With r²SCAN, we obtain for the (110) facet of Ca$_{2}$ZnN$_{2}$ [I4/mmm] a surface ionisation energy of 3.65 eV.
Calculations on the (102) surface of B2CS [I-42d] (ending in B over B2C2S2, from the bulk band edges) with HSE06 yield a surface ionisation energy of 5.94 eV.
With HSE06, we obtain for the (010) facet of Sr$_{3}$CuIrO$_{6}$ [C2/c] (top layer Sr$_{2}$O$_{2}$, then Sr, from the bulk band edges) a surface ionisation energy of 3.23 eV.
With r2SCAN+rVV10, we obtain for the (101) surface of Mg2HgCdSe4 [I-42m] (ending in half a plane of Se over Mg, Se and Cd, from the bulk band edges) a surface ionisation energy of 6.22 eV.
With r²SCAN, we obtain for the (01-11) facet of CaZn$_{2}$N$_{2}$ [P-3m1] (top layer N, then CaZn$_{2}$, from the bulk band edges) a surface ionisation energy of 3.15 eV.
Calculations on the (001) surface of DyHCl2 [P21/m] with r2SCAN+rVV10 (remark: 4f levels left out) yield a surface ionisation energy of 7.44 eV.
Calculations on the (10-2) facet of AlSiO$_{3}$(OH) phase Egg (top layer O, then O and SiH, from the bulk band edges) with r²SCAN yield a surface ionisation energy of 8.54 eV.
Calculations on the (100) surface of Ga7AlP8 [F-43m] (ending in half a plane of Ga over 4 P, from the bulk band edges) with HSE06 yield a surface ionisation energy of 5.34 eV.